DFT results

r²SCAN+rVV10 predicts that C₁₄H₃₂N₂O₈P₂ (P-1, No. 2) has a computed bandgap of 4.58 eV.
HSE gives Cs₃InSb₂ (Ibam, No. 72) a computed bandgap of 1.25 eV.
HSE predicts that K₂Pa(PO₄)₂ (P-3, No. 147) has a computed bandgap of 3.35 eV.
r²SCAN+U gives Zn₇FeScO₁₀ (Pm, No. 6) a computed bandgap of 1.59 eV.
Experiment gives ZnTa2O6 (Pbcn) a band gap of 4.36 eV. HSE gives ZnTa₂O₆ (zinc tantalate) (Imm2, No. 44) a computed bandgap of 4.48 eV.
r²SCAN predicts that BiInNbO6 (P42nm) has a computed bandgap of 0.00 eV.
r²SCAN predicts that Sc4GeTe4 (C2/m) has a computed bandgap of 0.00 eV.
r²SCAN predicts that L12 ScAl3 (Pm-3m) has a computed bandgap of 0.00 eV.
r²SCANh predicts that Cu₁₆CdGa₆ZrB₈S₃₂ (I-4, No. 82) has a computed bandgap of 1.61 eV.
r²SCAN gives NbGaAl2 (I-4m2) a computed bandgap of 0.00 eV.
HISS predicts that ZrSnS₄ (Pmc2₁, No. 26) has a computed bandgap of 1.47 eV.
In the lab, Cu2CdSiS4 (Pmn21) shows a band gap of 2.45 eV (wurtz-stannite, 300 K, indirect). mBJ gives wurtz-stannite Cu₂CdSiS₄ (at the r²SCAN equilibrium geometry) a computed bandgap of 1.87 eV.
HSE predicts that Rb₂HgSe (Fm-3m, No. 225) (at the lattice parameters of Cs₂HgSe) has a computed bandgap of 2.45 eV.
HSE gives HfNH (F-43m) a computed bandgap of 3.02 eV.
HSE gives InNbB₂O₆ (Pmn2₁, No. 31) a computed bandgap of 3.26 eV.
r²SCAN+SOC predicts that RbLaAu2Br6 (R3) has a computed bandgap of 0.28 eV.